At the r2SCAN+rVV10 level, monoclinic C6H6AgNO4 [P21/c] shows an Ag-site V_zz of 12.6 ×10²¹ V/m², a η of the EFG at Ag of 0.84, a N-site V_zz of 3.88 ×10²¹ V/m², a η of the EFG at N of 0.03, an absolute value of the nuclear quadrupole coupling constant of nitrogen of 1.92 MHz and a highest pure quadrupole resonance frequency of nitrogen of 1.45 MHz.

At the r2SCAN+rVV10 shifted to the HSE06 gap level, C18H12CoN2S2 [P21/c] shows a refractive index for 589 nm light polarised at an angle of 4° to the a-axis of 2.18, a b-axis refractive index at 589 nm of 2.45 and a principal refractive index at 589 nm (axis nearly normal to the ab plane) of 2.61.

According to DFT (r2SCAN), SrBiSbO6 [P-31c] has a Sb 5p orbital occupancy per atom of 1.0, an antimony 5p band centre (filled states only, valence band top at zero) of -3.77 eV, an O 2p orbital occupancy per atom of 5.0 and an oxygen 2p band centre (filled states only, valence band top at zero) of -1.62 eV.

At the DFT (r2SCAN) level, orthorhombic MoNb2Sb [Ama2] shows an Im ε_inter at ħω = 3 eV of 24 and an Im ε_inter at ħω = 5 eV of 10.

According to r2SCAN+rVV10, C10H16CdN6NiO2 [C2/c] has a G of 5.6 GPa, an elastic modulus of 15.1 GPa, a negative ratio of transverse to axial strain of 0.36, a calculated density of 1.90 g/cm³, a B of 15.4 GPa and a universal anisotropy factor A_U of 2.0.

At the DFT (r2SCAN) level, KErW2O8 [C2/c] (remark: 4f levels left out) shows a distance to the convex hull of 0.0 meV per atom, a calculated density of 7.51 g/cm³ and a formation enthalpy with spin-orbit coupling of -2.773 eV per atom.

At the r2SCAN+rVV10 level, cubic Ir (111) with a tetragonal TaP (001) overlayer shows a shortest nearest-neighbour distance across the interface of 2.56 angstrom.

At the r2SCAN+U level, rhombohedral In2CoGeO6 [R3] shows a mean Co on-site force constant of 168 N/m, a mean In on-site force constant of 272 N/m, a mean Ge on-site force constant of 383 N/m and a mean O on-site force constant of 214 N/m.

At the rev-vdW-DF2 level, monoclinic ordered Sn0.5Ge0.5SSe [Cm] shows a computed direct gap E_g,dir of 0.456 eV.

At the hybrid DFT (HSE06) level, the (102) surface of NbV3O10 [P-4m2] (ending in 2 O (out of NbO3) over V (out of VO), O, VO (out of VO3) and 2 O, from the bulk band edges) shows a surface ionization potential of 8.09 eV.

At the r2SCAN+rVV10 level, orthorhombic Ca5As4 [Cmce] shows a mean Ca on-site force constant of 75 N/m and a mean As on-site force constant of 91 N/m.

According to DFT (r2SCAN), orthorhombic MnMoHf [Imma] has a maximum ρλ over the transport axes of 33.8 ×10⁻¹⁶ Ω m².

At the hybrid DFT (HSE06) level, a random substitutional alloy of Zn0.933Ca0.067Se [F-43m] shows a computed band-gap energy (incl. SOC) of 2.33 eV and a computed band gap bowing parameter of 1.38 eV.

At the DFT (r2SCAN) level, orthorhombic ordered HfGe1.5Si0.5 [Pmma] shows a mean atomic volume of 17.4 Å³/atom.

According to r2SCAN+rVV10, monoclinic AlK6P3 [P21/m] has a distance to the convex hull of 0.0 meV per atom, a cohesive energy of 2.54 eV per atom and a calculated density of 2.06 g/cm³.

At the hybrid DFT (HSE06) level, a (110)-oriented slab of ZnNiY2 (thickness ≈ 10 Å, Sc substituted for the outermost Y) shows an electron work function of 3.48 eV.

According to DFT (r2SCAN), tetragonal dicopper antimonide [P4/nmm] has a mean Cu Bader volume of 12.7 Å3 and a mean Sb Bader volume of 23.1 Å3.

According to at 1064 nm, r2SCAN carried to HSE06's gap by Miller's rule, HfTiO4 [P21212] has a maximum SHG coefficient d for parallel pump and harmonic polarizations at 1064 nm of 2.42 pm/V, a powder SHG coefficient at 1064 nm of 1.77 pm/V and a d_eff²/n³ for phase-matched SHG at 1064 nm of 0.25 pm²/V².

At the DFT (r2SCAN) level, a (10-11) slab of trigonal Al2Co3Mn [P-3m1] (top layer 3 Co, then 3 Al) shows an electron work function of 4.10 eV.

At the DFT (r2SCAN) level, orthorhombic Ag5Pd6Sb [Immm] shows a Sb-site V_zz of -6.42 ×10²¹ V/m², a η of the EFG at Sb of 0.60, an absolute value of the nuclear quadrupole coupling constant of antimony of 84.3 MHz and a highest pure quadrupole resonance frequency of antimony of 23.8 MHz.

At the r2SCAN+rVV10 level, monoclinic TiMgTm2O6 [P21/c] shows a ΔH_f of -3.71 eV per atom.

At the DFT-LDA level, Ga4PAsSb2 [P-4m2] shows a lowest optical phonon frequency at Γ (imaginary shown as negative) of 46.88 cm-1.

According to r2SCAN+rVV10, triclinic C24H24MnN6O4 [P-1] has a 44 component of the elastic stiffness tensor in Voigt notation of 13.1 GPa, a 55 component of the elastic stiffness tensor in Voigt notation of 9.7 GPa, a 66 component of the elastic stiffness tensor in Voigt notation of 10.9 GPa, a 14 component of the elastic stiffness tensor in Voigt notation of 0.5 GPa, a 15 component of the elastic stiffness tensor in Voigt notation of 0.1 GPa and a 16 component of the elastic stiffness tensor in Voigt notation of -10.9 GPa.

According to r2SCAN with HSE06 band edges, diamond (111) with a Gd3Si5 overlayer (remark: this method failed its lab check; 4f levels left out) has an E_c − E_F at the interface of 4.01 eV and an E_F − E_v at the interface of 1.29 eV.